DFT results

[optB88-vdW] NbNO in I41md: formation energy = -2.06 eV per atom
[DD-RSH-CAM] C8H7KO2S in P2_1/c, S vacancy (VS) (remark: further charges may be stable): transition level above valence band (+2/+1) = 2.15 eV, transition level below conduction band (+2/+1) = 3.90 eV, transition level above valence band (+1/0) = 2.55 eV, transition level below conduction band (+1/0) = 3.50 eV
[r2SCAN + SOC] ordered Mg0.5Cd0.5S in C2/m: valence spin splitting = 0.00 meV, valence spin splitting coefficient α = 0.00 eV Å, conduction spin splitting = 0.00 meV, conduction spin splitting coefficient α = 0.00 eV Å
[r2SCAN] Hf1 Pd14 Zn1 in P4/mmm: nearest neighbours (Pd–Zn) = 2.74 Å, nearest neighbours (Hf–Pd) = 2.75 Å, nearest neighbours (Pd–Pd) = 2.75 Å
[r2SCAN+U] BaFeF5 in P21/c: rms displacement along one axis at 0 K (Ba) = 0.039 Å, rms displacement along one axis at 0 K (Fe) = 0.042 Å, rms displacement along one axis at 0 K (F) = 0.068 Å
[HSE06] La6 O12 W1 in R-3: calculated least direct gap = 4.60 eV
[r2SCAN] Ba3CaU4Pt8 in Cmm2: density = 11.98 g/cm³, cohesive energy = 5.57 eV/atom, states at Fermi level = 0.882 per eV per atom
[r2SCAN+rVV10] Ra2 S3 Sr1 in P-3m1: energy above hull = 26 meV/atom, cohesive energy = 4.75 eV/atom, density = 5.38 g/cm³, formation energy with spin-orbit coupling = -2.330 eV/atom